Calculated properties

crystal & symmetry & functional & remark & result \\
\hline
LaCu5F8 & I-4m2 & r²SCANh+SOC & - & conventional cell volume (Z = 2) 400.8 Å³ \\
Ti₃Nb₃Al₂C₄ & No. 156 & GGA-PBE & - & unit cell volume 156.6 Å³; number of formula units Z 1 \\
Mn₂RuZnC & No. 123 & GGA-PBEsol & not the ground state & unit cell volume 57.21 Å³; number of atoms in the cell 5 \\
Sc₂InYN₄ & No. 65 & TM & - & cell volume (Z = 2) 201.3 Å³ \\